- LuPt4Y5 (space group P4/mbm, #127): r2SCAN unit cell volume (20 atoms) 470.0 Å³, volume per atom 23.50 Å³
- CaAl2Si2O7(OH)2·H2O (space group Cmcm): r2SCANh unit cell volume 670.3 Å³, number of atoms in the cell 76, volume per atom 8.820 Å³
- simple cubic Sn: PBEsol+D3(BJ) unit cell volume 26.68 Å³, number of atoms in the cell 1
- As2BiCd2SbSn2 (space group C2, #5): r2SCAN+SOC unit cell volume 516.0 Å³, number of atoms in the cell 16, volume per atom 32.25 Å³